{"formula": "Hf-Mn-Zn compound HfMnZn₁₁", "sg": "C2/m", "xc": "DFT-r2SCAN", "unit cell volume (Z = 2) [Å³]": 379.3}